Sc₄MgCl (scandium magnesium chloride) (P6̄m2, #187) (face: (0 0 1)) was studied in r²SCAN+rVV10, where its area fraction of {0001} facets in the Wulff shape equals 40 %.